DFT results

glassy Si0.4N0.4O0.2, substitutional Te impurity at the Si site, mean value for the sites sampled
functional: HSE06
remark: this method failed its lab check in oxides; a learned potential made the glass
charge-state transition level (-1/0) referenced to the VBM: 3.11 eV
charge-state transition level (-1/0) under the CBM: 1.58 eV

KNbO3/Ba0.5Ca0.5ZrO3 on Ba0.5Ca0.5ZrO3(001)
functional: a dielectric-dependent hybrid+SOC
remark: this method failed a lab check: barrier for electrons
band offset CBM(Ba0.5Ca0.5ZrO3) − CBM(KNbO3): 2.138 eV

Ni3Ir (Pmm2, #25)
functional: r2SCAN
volume-normalised absorption cross-section of a small spherical particle in water over 400–700 nm: 11 μm²/μm³
volume-normalised absorption cross-section of a small spherical particle in water over 700–1350 nm: 2.9 μm²/μm³

Ti4AlBi2 (I4/mcm, #140)
functional: r2SCAN
electronic DOS at the Fermi energy: 0.52 per eV per atom